r2SCAN+rVV10 predicts that Cs₃PdPb₅Te in P2₁/m (ISPIN = 1) has a formation energy of -0.5 eV/atom.
DFT (PBE) predicts that Pt₁₃Sn₃ in Im-3m has a shear modulus of 46.6 GPa and a Young's modulus of 130 GPa.
PBE+D3(BJ) gives In₉Al₂GaTe₃Se₉ in P31m a density of 5.351 g/cm³, a mean distance to the nearest neighbour of 2.636 Å, a lattice constant a of 6.967 Å, a lattice constant c of 16.61 Å, a mean distance from Ga to its 4 nearest neighbours of 2.607 Å and a mean distance from Al to its 4 nearest neighbours of 2.548 Å.
r2SCAN+rVV10 gives Na₂SrO₂ in P-3m1 a volume of 15 Å³/atom.
r2SCAN+rVV10, averaged at 300 K predicts that InGa₂AlSb₄ in Pmn2₁ has a mean hole mass of 0.32 mₑ.
DFT (r2SCAN) gives CuOsO₃ in R-3 a formation energy of -0.8 eV/atom.
r2SCAN, of the electrons alone, at long wavelengths predicts that ilmenite CdTiO3 in R-3 has a refractive index of 2.276 and a birefringence of 0.164.
hybrid DFT (HSE06) gives LiBaSb in P63/mmc a theoretical least direct gap of 1.46 eV.
DFT (r2SCAN) gives Ti₂Sn in P6₃/mmc a formation energy of -0.2 eV/atom.
PBE+U gives Sr2Co2O5 in Pbam a density of 5.41 g/cm³ and a states at Fermi level of 0.04 per eV per atom.
DFT (r2SCAN) gives Ac₂HfO₅ in Pnma a density of 10.30 g/cm³ and a cohesive energy of 7.09 eV/atom.
r2SCAN+rVV10 predicts that BiS in C2/m has a magnetic moment of 0.0 μB/atom.
a calculation of effective masses (r2SCAN on HSE06's structure, without spin-orbit coupling) gives Ra₂LuSbO₆ in Fm-3m a mean hole mass of 2.90 mₑ, a density-of-states mass of the electrons of 0.33 mₑ, an electron mass in the lightest direction of 0.34 mₑ, an electron mass in the heaviest direction of 0.34 mₑ, an electrons' distance to the next band at their edge of 1.80 eV and a density-of-states mass of the holes of 12.85 mₑ.
DFT (PBEsol) predicts that ZrWAlC in P-6m2 has a density of states within about 0.4 eV of the Fermi level of 0.506 states/eV per atom.
DFT (r2SCAN) gives SrEuNi₄P₄ in P4/mmm a bulk modulus of 88 GPa.
PBE+D4 predicts that the SrI₂(100) surface in Pnma (6.3 Å thick) has a surface electron affinity of 2.4 eV.